Calculated properties

formula & space group & functional & unit cell volume [Å³] & number of atoms in the cell \\
\hline
triclinic NaSO$_{4}$ & P$\bar{1}$ & MACE-MPA-0 (machine-learned potential) & 164.6 & 12 \\